Computed values

With r²SCAN, we obtain for a chemically disordered alloy of (CoxRu1−x)2MnSn (x = 0.75) (Fm-3m) an average magnitude of the local Co spin moment (atomic spheres) of 1.15 Bohr magnetons, an average magnitude of the local Ru spin moment (atomic spheres) of 0.26 Bohr magnetons and an average magnitude of the local Mn spin moment (atomic spheres) of 3.45 Bohr magnetons. With r²SCAN, we obtain for a chemically disordered alloy of HfxV1−xN (x = 0.25) (Fm-3m) an average magnitude of the local V spin moment (atomic spheres) of 1.25 Bohr magnetons. With r²SCAN, we obtain for a chemically disordered alloy of ZnxCu1−xWO4 (x = 0.25) (P2/c) (remark: The cell didn't keep the structure that is given, since the atoms of one kind of site moved 0.11 Å together and it was strained by 6%, so its values are those of a distorted form) an average magnitude of the local Cu spin moment (atomic spheres) of 0.69 Bohr magnetons. Calculations on a chemically disordered alloy of Y2Mo1.75Ti0.25O7 (I41/a) with r2SCAN+U yield an average magnitude of the local Mo spin moment (atomic spheres) of 1.14 Bohr magnetons. With r²SCAN, we obtain for a chemically disordered alloy of SrCaCuO3 (Immm) an average magnitude of the local Cu spin moment (atomic spheres) of 0.47 Bohr magnetons. With r²SCAN, we obtain for a random alloy of Zn0.75Ni0.25O (P63mc) an average magnitude of the local Ni spin moment (atomic spheres) of 1.58 Bohr magnetons. With r2SCAN+U, we obtain for a random alloy of V0.125Sn0.875O2 (Cmmm) (remark: The cell didn't keep the structure that is given, since the atoms of one kind of site moved 0.13 Å together, so its values are those of a distorted form) an average magnitude of the local V spin moment (atomic spheres) of 0.81 Bohr magnetons. Calculations on a chemically disordered alloy of Cu3As0.25Fe0.75S4 (I-42m) with r²SCAN yield an average magnitude of the local Cu spin moment (atomic spheres) of 0.12 Bohr magnetons and an average magnitude of the local Fe spin moment (atomic spheres) of 3.28 Bohr magnetons.